{"formula": "orthorhombic zirconium triiodide", "sg": "Pmmn", "xc": "MS2", "volume of the conventional unit cell (Z = 4) [Å³]": 677.8}
{"formula": "cubic cesium rubidium palladium bromide CsRbPdBr6", "sg": "F-43m", "xc": "r²SCAN", "conventional cell volume (36 atoms) [Å³]": 1200}
{"formula": "orthorhombic Ca4SeSF4", "sg": "Cmmm", "xc": "PET-MAD-S 1.6+D3(BJ) (machine-learned potential)", "conventional cell volume [Å³]": 337.6, "number of formula units Z": 2}
{"formula": "monoclinic CuGaSeS", "sg": "Cc", "xc": "HSEsol", "cell volume V [Å³]": 316.5, "number of atoms in the cell": 16, "volume per atom [Å³]": 19.78}
{"formula": "InLu3O6", "sg": "Pm", "xc": "GGA-PBE", "unit cell volume [Å³]": 143.5, "number of atoms in the cell": 10, "volume per atom [Å³]": 14.35}
{"formula": "Pd4AgSn", "sg": "C2/m", "xc": "r²SCAN", "unit cell volume [Å³]": 192.4, "number of formula units Z": 2, "volume per atom [Å³]": 16.03}
{"formula": "CsAsO2", "sg": "P3121", "xc": "DFT-LDA", "volume of the conventional unit cell (12 atoms) [Å³]": 233.7}
{"formula": "orthorhombic NaSr4SnSe2S2", "sg": "Pmmn", "xc": "r²SCAN", "volume of the unit cell [Å³]": 2370, "number of formula units Z": 8, "volume per atom [Å³]": 29.62}
{"formula": "Ga5P2BiSb2", "sg": "R3m", "xc": "SevenNet-0 (machine-learned potential)", "conventional cell volume (hexagonal axes, 30 atoms) [Å³]": 797.0}
{"formula": "rhombohedral rubidium tin fluoride RbSnF3", "sg": "R3m", "xc": "r2SCAN+rVV10", "cell volume (hexagonal axes) [Å³]": 309.0, "number of atoms in the cell": 15}
{"formula": "pyrite-type rhodium diselenide", "xc": "PET-OMAD-S (machine-learned potential)", "unit cell volume [Å³]": 214.5, "number of formula units Z": 4, "volume per atom [Å³]": 17.88}
{"formula": "NiAs-type vanadium phosphide", "sg": "P63/mmc", "xc": "MACE-MPA-0 (machine-learned potential)", "cell volume V [Å³]": 52.74, "number of formula units Z": 2}
{"formula": "MnRh2Al4", "sg": "P4/mmm", "xc": "r²SCAN", "cell volume (7 atoms) [Å³]": 103.3}
{"formula": "tetragonal SiTi", "sg": "I-4m2", "xc": "GGA-PBEsol", "unit cell volume [Å³]": 61.86, "number of formula units Z": 2}
{"formula": "tetragonal cesium indium hydride Cs2InH5", "sg": "P4/mmm", "xc": "r²SCAN", "volume of the unit cell [Å³]": 177.6, "number of atoms in the cell": 8}
{"formula": "tetragonal Sr-Ca-Pb compound SrCaPb", "sg": "P4/nmm", "xc": "r²SCAN", "cell volume [Å³]": 238.9, "number of atoms in the cell": 6}
{"formula": "orthorhombic niobium boride Nb3B4", "sg": "Immm", "xc": "PET-MAD-S 1.6 (machine-learned potential)", "cell volume V [Å³]": 147.3, "number of atoms in the cell": 14, "volume per atom [Å³]": 10.52}
{"formula": "Y6GaSn2", "sg": "P-62m", "xc": "r²SCAN", "unit cell volume (Z = 1) [Å³]": 255.3}
{"formula": "tetragonal Sr2SeH2", "sg": "I4/mmm", "xc": "DFT-LDA", "volume of the conventional unit cell (10 atoms) [Å³]": 189.9}
{"formula": "Ca2Ag5Al5", "sg": "Pmmm", "xc": "r²SCAN", "volume of the unit cell (Z = 1) [Å³]": 232.3}
{"formula": "orthorhombic titanium vanadium oxide Ti2VO4", "sg": "Imma", "xc": "HSEsol", "unit-cell volume (28 atoms) [Å³]": 303.0}
{"formula": "TaAg3Pt", "sg": "Cm", "xc": "GGA-PBEsol", "unit cell volume [Å³]": 162.8, "number of atoms in the cell": 10, "volume per atom [Å³]": 16.29}
{"formula": "tetragonal Ni-Al compound NiAl5", "sg": "I4/mcm", "xc": "r²SCAN", "volume of the unit cell (Z = 4) [Å³]": 371.3}
{"formula": "rhombohedral potassium gold phosphide K3Au3P2", "sg": "R-3m", "xc": "GGA-PBE", "unit-cell volume (hexagonal axes) [Å³]": 675.1, "number of atoms in the cell": 24}
{"formula": "tetragonal La-Zr-Pd compound LaZr2Pd2", "sg": "I4/mmm", "xc": "r²SCAN", "cell volume V (10 atoms) [Å³]": 236.5}
{"formula": "rhombohedral MgIn3Sb3Te", "sg": "R3m", "xc": "r2SCAN+rVV10", "unit cell volume (hexagonal axes, 24 atoms) [Å³]": 829.7, "volume per atom [Å³]": 34.57}
{"formula": "rhombohedral Tc-Pt compound Tc2Pt", "sg": "R-3m", "xc": "GGA-PBE", "unit cell volume (hexagonal axes, Z = 3) [Å³]": 133.0}
{"formula": "Li2CuPO4", "sg": "Pmn21", "xc": "r2SCAN+U", "unit-cell volume (16 atoms) [Å³]": 161.4}
{"formula": "Ti8Sn2Sb", "sg": "C2/m", "xc": "r²SCAN", "cell volume V (Z = 2) [Å³]": 402.6, "volume per atom [Å³]": 18.30}
{"formula": "cubic gold bismuth arsenide AuBiAs", "sg": "P213", "xc": "PET-OMAD-S (machine-learned potential)", "cell volume V (12 atoms) [Å³]": 282.1}
{"formula": "orthorhombic TaTiGe2Si2", "sg": "Amm2", "xc": "r²SCAN", "unit cell volume [Å³]": 182.2, "number of atoms in the cell": 12, "volume per atom [Å³]": 15.19}
{"formula": "trigonal Nb2CSeS", "sg": "P321", "xc": "r2SCAN+rVV10", "cell volume V (70 atoms) [Å³]": 1202}